Simulation summary

GFN1-xTB (tight binding) gives InAl2P3 [I-4m2] (+1% biaxial strain in the (001) plane) a V/N of 23.3 A^3/atom.
DFT-HSE06 gives Ga incorporated on the Nb site in a-Nb0.2857O0.7143 (site average) (remark: this method failed its lab check; a learned potential made the glass; the carrier often lies away from the defect) a transition level ε(2-/3-) measured from the VBM of 4.01 eV, a transition level ε(2-/3-) measured down from the CBM of 0.30 eV, a transition level ε(3-/4-) measured from the VBM of 4.21 eV and a transition level ε(3-/4-) measured down from the CBM of 0.10 eV.